Computed values

Crystal & Space group & Method & Result \\
\hline
Cs$_{3}$Au$_{2}$Cl$_{3}$IBr & I$\bar{4}$m2, no. 119 & PET-MAD-S 1.6 (machine-learned potential) & volume of the conventional unit cell 783.2 Å³; number of atoms in the cell 20; volume per atom 39.16 Å³ \\
AuPd3 & Cmmm & HSE06 & volume of the conventional unit cell 124.9 Å³; number of formula units Z 2 \\
Sn$_{4}$Se$_{3}$S$_{3}$ & P2/m, no. 10 & vdW-DF-cx & volume of the conventional unit cell (10 atoms) 240.3 Å³; volume per atom 24.03 Å³ \\
HgScAu$_{2}$Si$_{2}$ & Amm2, no. 38 & PET-MAD-S 1.6 (machine-learned potential) & volume of the conventional unit cell (Z = 2) 220.6 Å³; volume per atom 18.39 Å³ \\
Ag$_{2}$Rh$_{5}$ & I4/mmm, no. 139 & GGA-PBEsol & volume of the conventional unit cell 201.1 Å³; number of atoms in the cell 14; volume per atom 14.36 Å³ \\
RhNi$_{7}$ & Fm$\bar{3}$m, no. 225 & GGA-PBEsol & volume of the conventional unit cell 348.7 Å³; number of atoms in the cell 32; volume per atom 10.90 Å³ \\
Ba$_{2}$GaSe$_{4}$ & P2$_{1}$/c, no. 14 & optB88-vdW & volume of the conventional unit cell (Z = 8) 1726 Å³ \\
LuNi2B2C & I4/mmm & CHGNet 0.3.0 (machine-learned potential) & volume of the conventional unit cell (Z = 2) 125.3 Å³ \\
InGa$_{5}$Te$_{3}$Se$_{3}$ & Cm, no. 8 & rVV10 & volume of the conventional unit cell 704.0 Å³; number of atoms in the cell 24 \\
BaTiS$_{4}$ & C2/c, no. 15 & PET-MAD-S 1.6 (machine-learned potential) & volume of the conventional unit cell (24 atoms) 671.4 Å³ \\
MgLaZnIn$_{2}$ & I4mm, no. 107 & SevenNet-0 (machine-learned potential) & volume of the conventional unit cell 249.7 Å³; number of atoms in the cell 10 \\
YNiGa & Pnma, no. 62 & r²SCAN & volume of the conventional unit cell (Z = 4) 213.8 Å³ \\